Calculated properties

AgZnInSe3 in Cm was studied in r²SCAN, where its unit-cell volume equals 314.0 Å³ and its number of formula units Z equals 2.

layered perovskite MnK$_2$F$_4$ was studied in r²SCAN+U+rVV10, where its unit-cell volume (Z = 2) equals 226.1 Å³.

Within PET-OMat-S (machine-learned potential), rhombohedral GaIn$_6$P$_2$Sb$_5$ in R3m is found to have a unit-cell volume (hexagonal axes, 42 atoms) of 1376 Å³.

γ-Y$_2$Si$_2$O$_7$ was studied in PET-OMat-S+D3(BJ) (machine-learned potential), where its unit-cell volume equals 285.0 Å³, its number of atoms in the cell equals 22 and its volume per atom equals 12.96 Å³.

rhombohedral InMg$_2$YTe$_4$ in R3m was studied in r²SCAN+rVV10, where its unit-cell volume (hexagonal axes) equals 813.8 Å³ and its number of atoms in the cell equals 24.

Within r²SCAN, MgNiTe2 in P-3m1 is found to have a unit-cell volume of 92.32 Å³ and a number of atoms in the cell of 4.

Within GGA-PBEsol, monoclinic Mo$_6$NbTaTi$_4$ in Cm is found to have a unit-cell volume of 378.6 Å³, a number of atoms in the cell of 24 and a volume per atom of 15.77 Å³.

orthorhombic Nb$_8$TiHf in Cmmm was studied in HSE, where its unit-cell volume (20 atoms) equals 364.1 Å³.

Within r²SCAN, cubic WKO$_3$ in Pm$\bar{3}$m is found to have a unit-cell volume of 60.40 Å³, a number of formula units Z of 1 and a volume per atom of 12.08 Å³.

cubic Cu$_5$Pd in F$\bar{4}$3m was studied in GGA-PBE, where its unit-cell volume (Z = 4) equals 309.8 Å³ and its volume per atom equals 12.91 Å³.

Zr2Au3 in P4/nmm was studied in MACE-MPA-0 (machine-learned potential), where its unit-cell volume (Z = 2) equals 195.6 Å³ and its volume per atom equals 19.56 Å³.

Within r²SCAN, tetragonal InTlSeCl$_6$ in I$\bar{4}$ is found to have a unit-cell volume of 487.1 Å³ and a number of formula units Z of 2.

Li3As in P63/mmc was studied in GGA-PBE, where its unit-cell volume equals 130.1 Å³ and its number of atoms in the cell equals 8.

Within r²SCAN+rVV10, triclinic WHgI$_6$ in P$\bar{1}$ is found to have a unit-cell volume of 1899 Å³ and a number of formula units Z of 6.

tetragonal GaScAs$_2$O$_8$ in P$\bar{4}$ was studied in MACE-MPA-0 (machine-learned potential), where its unit-cell volume (Z = 1) equals 236.2 Å³ and its volume per atom equals 19.69 Å³.

Within HSE, tetragonal NiMgO$_2$ in P4/mmm is found to have a unit-cell volume of 36.56 Å³ and a number of atoms in the cell of 4.